Simulation summary

1. Au4 Cu2 Sr1 [I4/mmm]: r2SCAN conventional cell volume 258.3 Å³, number of formula units Z 2
2. Be1 Cd4 S1 Se4 [Imm2]: SCAN+rVV10 volume of the unit cell (20 atoms) 502.5 Å³
3. Ag1 Ho1 Se2 [I4_1/amd]: MACE-MPA-0 (machine-learned potential) cell volume V 397.2 Å³, number of atoms in the cell 16
4. HfSn2SiO8 [Immm]: r2SCAN cell volume (Z = 2) 266.9 Å³